Compound & Symmetry & Method & Result \\
\hline
F4 Ge1 Zn1 & P2$_{1}$ & r²SCAN & cell volume (72 atoms) 995.8 Å³; volume per atom 13.83 Å³ \\
C1 K4 Se1 Zn1 & R3m & MACE-MPA-0 (machine-learned potential) & volume of the unit cell (hexagonal axes) 675.2 Å³; number of atoms in the cell 21 \\
Ag2 La1 Na1 P2 & P$\bar{3}$m1 & r²SCAN & cell volume V 126.2 Å³; number of formula units Z 1 \\
Al1 Ge1 La1 Se4 & Ama2 & r²SCAN & unit cell volume (28 atoms) 757.4 Å³ \\
Ga3P2As & Pmm2 & GFN1-xTB (tight binding) & unit-cell volume 275.6 Å³; number of atoms in the cell 12 \\
2H-AuAlO$_{2}$ & - & PBE & cell volume V 91.76 Å³; number of atoms in the cell 8 \\
Ni3PtN & Pm-3m & MACE-MPA-0 (machine-learned potential) & unit cell volume 54.51 Å³; number of atoms in the cell 5 \\
Al1 C2 Ta1 Ti2 & P6$_{3}$mc & r²SCAN & unit cell volume 153.6 Å³; number of formula units Z 2; volume per atom 12.80 Å³ \\